DFT results

r2SCAN+rVV10 predicts that orthorhombic BaSnS$_{3}$ [Pnma, orthorhombic] (temp. 300 K) has a median free path ℓ of the phonons that carry heat of 34 nm, a median phonon group velocity (heat-carrying modes) of 2.3 km s⁻¹ and a median τ$_{ph}$ (heat carriers) of 15 ps.

r2SCAN+rVV10 predicts that orthorhombic CaSnSb [Cmcm, orthorhombic] has an ε$_{2}$ at 0.5 eV excluding the intraband (Drude) term of 65, an ε$_{2}$ at 0.75 eV excluding the intraband (Drude) term of 49, an ε$_{2}$ at 1 eV excluding the intraband (Drude) term of 33, an ε$_{2}$ at 1.25 eV excluding the intraband (Drude) term of 24, an ε$_{2}$ at 1.5 eV excluding the intraband (Drude) term of 22 and an ε$_{2}$ at 2 eV excluding the intraband (Drude) term of 20.

HSE06 hybrid DFT gives monoclinic ordered Ge$_{3}$Sn$_{0.5}$Si$_{1.5}$C$_{3}$ [Pm, monoclinic] (biaxial ε$_{∥}$ = +1%, (001) plane) an atomic volume of 14.2 A^3/atom.

HSE06+D3 gives wurtzite HgTe a theoretical E$_{gap}$ of 0.09 eV. As measured, HgTe (phase not stated) has a band gap of 0.0 eV (zero-gap material).

r2SCAN meta-GGA gives cubic MgIr$_{7}$ [Fm-3m, cubic] a density of states at the Fermi level with spin-orbit coupling of 0.78 per eV per atom and a binding energy per atom relative to free atoms (SOC included) of 5.97 eV/atom.

r2SCAN meta-GGA predicts that tetragonal CrRhPt$_{2}$ [I4/mmm, tetragonal] has a Drude plasma energy ħΩ_p of 4.99 eV, a r.m.s. Fermi speed of 3.59 ×10⁵ m/s, a product of resistivity and mean free path of 8.06 ×10⁻¹⁶ Ω m², a lowest Drude plasma frequency of 4.27 eV, a maximum plasma energy ħω_p of 5.31 eV and a resistivity scaling figure of merit ρλ for the best axis of 7.26 ×10⁻¹⁶ Ω m².

r2SCAN meta-GGA predicts that CaHfPd6 [P4/mmm] has an electron occupation of the 5d subshell per hafnium atom of 2.7, a centroid of the occupied Hf 5d PDOS (E$_{F}$ = 0) of -3.14 eV, an electron occupation of the 4d subshell per palladium atom of 9.4 and a centroid of the occupied Pd 4d PDOS (E$_{F}$ = 0) of -2.61 eV.

GGA-PBEsol gives orthorhombic Mg$_{2}$MoO$_{5}$ [Cmcm, orthorhombic] an atomic volume of 11.9 A^3/atom.

r2SCAN+rVV10 gives cubic ZnCr$_{2}$Te$_{4}$ [Fd-3m, cubic] (temp. 600 K) a phonon thermal conductivity (κ$_{ph}$) of 4.7 W m-1 K-1, an isotope-pure lattice thermal conductivity (LTC) of 4.7 W m-1 K-1, a κ$_{ph}$ with boundary scattering for 100 nm grains of 2.6 W m-1 K-1, a lattice component of thermal diffusivity of 3.0 mm²/s, a constant-volume volumetric heat capacity ρc_v of 1.57 MJ/(m³ K) and a heat-capacity-weighted phonon–phonon linewidth in per cent of frequency of 1.6.

r2SCAN meta-GGA gives monoclinic Ag$_{5}$Au$_{2}$Zn$_{12}$ [C2/m, monoclinic] an atomic volume of 15.7 A^3/atom.

r2SCAN meta-GGA gives tetragonal Ti$_{2}$ZnAl [P4/mmm, tetragonal] a theoretical E$_{gap}$ of 0.00 eV.

r2SCAN meta-GGA gives hexagonal La$_{5}$Pb$_{3}$C [P6$_{3}$/mcm, hexagonal] a net spin magnetisation including spin-orbit coupling of 0.84 μB per formula unit.